First-principles data

According to r2SCAN+U, NpTi2O6 (C2/m) has a density of 6.37 g/cm³ and an energy above competing phases of -12 meV/atom.